{"formula": "monoclinic MnLi2O3", "xc": "PBEsol", "net magnetic moment [μB/formula unit]": 0.00}